Computed values

At the PBEsol, harmonic level, CuBe2InTe4 (space group I-4) shows an upper edge divided by lower edge of the lowest-frequency gap in the PBEsol phonon spectrum (1 if none) of 1.05, a harmonic ZPVE at the GGA-PBEsol level of 36.4 meV atom⁻¹ and a S<sub>vib</sub> (298 K, PBEsol) of 278.4 J/(mol K).